- Ca4MgCu (F-43m): r2SCAN meta-GGA enthalpy of formation -0.1 eV atom⁻¹
- Ca2NiPtO6 (C2/m): r2SCAN meta-GGA enthalpy of formation -1.8 eV atom⁻¹
- PrNpO4 (R-3m): r2SCAN meta-GGA enthalpy of formation -3.5 eV atom⁻¹
- La3Rh2Au2Ge4 (Immm): r2SCAN meta-GGA enthalpy of formation -1.0 eV atom⁻¹
- ScMgAg (P-62m): r2SCAN meta-GGA enthalpy of formation -0.2 eV atom⁻¹
- AgBi2Se4 (C2/m): r2SCAN+rVV10 enthalpy of formation -0.3 eV atom⁻¹
- FeAsP (P21/c): r2SCAN meta-GGA enthalpy of formation -0.3 eV atom⁻¹
- ordered PbS0.2Se0.8 (C2/m): LAK (remark: doubtful: it includes the strain energy of another functional's geometry) enthalpy of formation -0.7 eV atom⁻¹